Computed values

formula & space group & functional & electrons per atom (filled shells, Zr 4d) & band centre from the Fermi level (filled shells, Zr 4d) [eV] & electrons per atom (filled shells, Ru 4d) & band centre from the Fermi level (filled shells, Ru 4d) [eV] & electrons per atom (filled shells, Pt 5d) & band centre from the Fermi level (filled shells, Pt 5d) [eV] \\
\hline
Zr3Ru2Pt & P4/mmm & DFT-r2SCAN & 2.9 & -3.02 & 7.4 & -2.82 & 8.9 & -4.12 \\